Calculated properties

1. CaAl2O4 (Pmmn): r2SCAN+U, at the ground state's structure estimated E_C − E_5d(Ce³⁺) 1.02 eV